| Compound | Symmetry | Case | Method | Remark | Result |
|---|---|---|---|---|---|
| Si | - | complex formed by a Te substitutional and a Se substitutional (Te(Si)–Se(Si)) | r²SCAN | - | (+2/+1) CTL above the VBM 0.43 eV; (+1/0) CTL above the VBM 0.70 eV |
| ordered Hf₀.₅Zr₀.₅O₂ | Pc | complex formed by Ti on the Hf site and Al on the Zr site (Ti(Hf)–Al(Zr)), alloy with ordered site occupancy | PBE0 | the host may rearrange around Al_Zr–Ti_Hf(+1); the host may rearrange around Al_Zr–Ti_Hf(+2) | (+2/+1) CTL above the VBM 0.82 eV |
| Ag₂BeSe₄Sn | I4̄2m | antisite Sn on the Be sublattice (Sn(Be)) | r2SCAN+rVV10 with HSE06 band edges | further charges may be stable | (+2/0) CTL above the VBM 0.57 eV; (+2/0) CTL below the CBM 0.16 eV |
| Li₂MgSi | P4̄3m | antisite Li on the Mg sublattice (Li(Mg)), Wyckoff position 3c at (0, 0.5, 0.5) | r2SCAN with HSE06 band edges | - | (0/−1) CTL above the VBM 0.01 eV; (0/−1) CTL below the CBM 0.49 eV |
| La₃O₃Sb | C2/m | Zr on the La site (Zr(La)), on the 4i (0.13, 0, 0.9) site | HSE | - | (−2/−3) CTL above the VBM 1.05 eV; (−2/−3) CTL below the CBM 0.25 eV |
| AuGaS2 | Cc | interstitial H | HSE | - | (+1/−1) CTL above the VBM 1.47 eV; (+1/−1) CTL below the CBM 0.68 eV |
| ordered Ga₀.₅Al₀.₅Sb | R3m | native Al interstitial (Alᵢ) | r2SCAN+rVV10 with HSE06 band edges | further charges may be stable | (+1/0) CTL above the VBM 1.04 eV; (+1/0) CTL below the CBM 0.01 eV |
| layered perovskite Ca₃O₇Ti₂ | - | F on the O site (F(O)), Wyckoff position 8b at (0.2, 0.19, 0.52) | HSE | - | (+1/0) CTL above the VBM 4.06 eV; (+1/0) CTL below the CBM 0.00 eV |
| double perovskite La₂O₆PtZn | - | Eu on the La site (Eu(La)) | DD-RSH-CAM | - | (0/−1) CTL above the VBM 4.03 eV; (0/−1) CTL below the CBM 0.23 eV |
| Mg₃N₄SrTi | I4₁/a | antisite Mg on the Sr sublattice (Mg(Sr)) | HSE | - | (+1/0) CTL above the VBM 0.15 eV; (+1/0) CTL below the CBM 3.45 eV; (0/−1) CTL above the VBM 3.34 eV; (0/−1) CTL below the CBM 0.26 eV; (−1/−2) CTL above the VBM 3.54 eV; (−1/−2) CTL below the CBM 0.06 eV |
| Ga3AlO6 | R-3 | Cl on O's site, site 18f at 0.01 0.7 0.12 | r2SCAN with HSE06 band edges | - | (+1/0) CTL above the VBM 5.25 eV; (+1/0) CTL below the CBM 0.02 eV |
| Al4GeO8 | C2/m | Mg on Al's site, site 4i at 0.24 0 0.64 | r2SCAN with HSE06 band edges | further charges may be stable | (0/−1) CTL above the VBM 1.70 eV; (0/−1) CTL below the CBM 4.25 eV |